Calculated properties

1. Rb2Cu3MgF12 in No. 166: r2SCAN E_hull 0.0 meV/atom, E_coh per atom 3.85 eV atom⁻¹, D(EF) 0.25 per eV per atom, band value of the electronic specific heat coefficient 10.4 mJ/(mol K²), mass density 3.94 g cm⁻³